Ag2 B1 Ga1 O4 (I-4), substitutional Mg on the Ga site by DFT-HSE06 (remark: further charges may be stable) → acceptor ionization energy (−/0) 0.74 eV, (−/0) charge transition level below the CBM 1.34 eV
β-Ga2O3 (C2/m), Ca on Ga's site next to Cl on O's site by DFT-r2SCAN → (+/2+) charge transition level above the VBM -0.40 eV, (0/+) charge transition level above the VBM -0.10 eV